DFT results

BaSr2S3 (Immm); rev-vdW-DF2; conventional cell volume: 355.1 Å³; number of atoms in the cell: 12
MgZnSe2 (P-6m2); r2SCAN; cell volume V: 94.05 Å³; number of formula units Z: 1; volume per atom: 23.51 Å³
YAs3O8 (Cm); PBEsol; conventional cell volume (24 atoms): 263.2 Å³; volume per atom: 10.97 Å³
FeCo3 (P6_3/mmc); PET-OMat-S (machine-learned potential); cell volume: 88.09 Å³; number of atoms in the cell: 8
Pt4PdCu4 (I4/mmm); EAM (force field); cell volume (18 atoms): 236.1 Å³
TiOsTe (F-43m); r2SCAN; volume of the unit cell: 230.9 Å³; number of atoms in the cell: 12; volume per atom: 19.24 Å³
NaLuO2 (I4_1/amd); MACE-MPA-0 (machine-learned potential); unit cell volume (Z = 4): 208.1 Å³
Sr2HfTiO6 (I4/m); PET-OMAD-S+D3(BJ) (machine-learned potential); volume of the unit cell: 246.6 Å³; number of formula units Z: 2